First-principles data

LDA run on Zn2BeS3 (Imm2, #44), at 9 GPa finished: lowest optical phonon at the zone centre (negative if imaginary) = 86.41 cm⁻¹, mean electronic relative permittivity = 6.056, long-wavelength refractive index (mean over directions) = 2.461
r2SCAN+U run on Ti3O5 (C2/m, #12), at 300 K finished: lattice thermal conductivity = 9.0 W/(m K), isotopically pure lattice thermal conductivity = 9.1 W/(m K), lattice thermal conductivity in 100 nm grains = 6.4 W/(m K), lattice thermal diffusivity = 3.2 mm²/s, isochoric heat capacity = 2.78 MJ/(m³ K), heat capacity weighted anharmonic linewidth percent of frequency = 2.0
r²SCAN run on NiCo (R-3m, #166) finished: electrons per atom (filled shells, Co 3d) = 7.8, band centre from the Fermi level (filled shells, Co 3d) = -2.88 eV, electrons per atom (filled shells, Ni 3d) = 8.8, band centre from the Fermi level (filled shells, Ni 3d) = -2.38 eV
r2SCAN+rVV10 run on Ca2Ir2O7 (Fd-3m) finished: net magnetic moment = 0.08 μB/atom